{"compound": "SrZn₂As₂O₈", "space_group": "P2₁/c", "system": "Al_{Zn} defect, lattice site 4e (0.08, 0.69, 0.05), growth environment where the defect forms most readily", "method": "r2SCAN with HSE06 band edges", "formation energy for E_F in the middle of the band gap [eV]": -0.24}
{"compound": "Hg2ZnS3", "space_group": "P3m1", "system": "(11-20) surface, ending in Hg2ZnS3 over Hg2ZnS3", "method": "r²SCAN", "mean of the two principal surface stresses (tension positive) [N/m]": 0.5}
{"compound": "chalcopyrite GaCuSe₂", "method": "CHGNet 0.3.0+D3(BJ) (machine-learned potential)", "minimum optical phonon frequency ω_min at the Γ point (imaginary modes negative) [cm-1]": 15.90}
{"compound": "SnSi₅", "space_group": "I4̄m2", "system": "uniaxial strain ε = +3% along [001]", "method": "WC", "energy difference ΔE with respect to the unstrained lattice [meV atom⁻¹]": 6.402, "axial stress under uniaxial loading (tensile positive) [GPa]": 3.119}
{"compound": "Ti₃NaF₁₀", "space_group": "Fdd2", "method": "r2SCAN+U", "opposite-spin valence band edge below the VBM [eV]": 4.30, "CBM offset between the two spin channels [eV]": 0.67}
{"compound": "PdFeSc₂", "space_group": "P4/mmm", "method": "r²SCAN", "volume [Å3/atom]": 17.1}
{"compound": "InFe₂Nb", "space_group": "Fm3̄m", "system": "biaxial ε_∥ = +2%, (110) plane", "method": "PBEsol", "volume [Å3/atom]": 14.2}
{"compound": "Ba2HfTiRh2Sb4", "space_group": "C222", "method": "AM05", "calculated band gap [eV]": 0.00}
{"compound": "Zr2ON2", "space_group": "P1", "system": "self-trapped hole", "method": "r²SCAN", "remark": "no self-trapped carrier was found", "energy gain of the trapped state over the delocalized state [eV]": 0.00}
{"compound": "WTe₂", "space_group": "R3m", "method": "r2SCAN and r2SCAN+rVV10", "maximum Pockels coefficient r_max [pm/V]": 2.01, "maximum electro-optic figure of merit n³r [pm/V]": 44.4, "maximum electro-optic figure of merit n³r/ε (ε along the field) [pm/V]": 5.55}
{"compound": "Sc2Cu2Si3", "space_group": "Cmcm", "method": "r²SCAN", "single-crystal elastic constant C44 [GPa]": 87.8, "single-crystal elastic constant C55 [GPa]": 100, "single-crystal elastic constant C66 [GPa]": 75.9}
{"compound": "CrCuBaS₃", "space_group": "P2₁/m", "method": "r²SCAN", "single-crystal elastic constant C46 [GPa]": -1.0}
{"compound": "OsRb₂Cl₆", "space_group": "I4/mmm", "method": "r2SCAN+rVV10", "hull distance [meV atom⁻¹]": 0.0, "crystal binding energy relative to isolated atoms [eV per atom]": 3.53, "density ρ [g/cc]": 4.02, "E_form (SOC) [eV per atom]": -1.515}
{"compound": "Al₃InP₂As₂", "space_group": "Amm2", "system": "uniaxial strain ε = +2.4% along [100]", "method": "r²SCAN", "minimum optical phonon frequency ω_min at the Γ point (imaginary modes negative) [cm-1]": 60.14, "lattice thermal conductivity (κ_xx + κ_yy + κ_zz)/3 at 300 K [W/m·K]": 28.25, "orientation-averaged phonon thermal conductivity at 300 K for isotopically pure material [W/m·K]": 28.30}
{"compound": "Sn₆GaSr₂", "space_group": "Amm2", "method": "r²SCAN", "EFG V_zz (Ga) [×10²¹ V/m²]": -2.20, "asymmetry parameter of the electric field gradient at Ga": 0.99, "magnitude of the Ga quadrupole coupling constant [MHz]": 9.10, "position of the highest-frequency peak in the gallium NQR spectrum [MHz]": 5.24}
{"compound": "Mn5(SO3)2(SO4)(OH)4·2H2O", "space_group": "P21/m", "method": "r2SCAN+U", "opposite-spin valence band edge below the VBM [eV]": 0.28, "CBM offset between the two spin channels [eV]": 0.12}